DFT results

compound, symmetry, theory, hole effective mass in the ab plane [m₀], mh* (∥ c) [m₀]
rhombohedral Ba₂NF, R3̄m, r2SCAN, 3.4, 13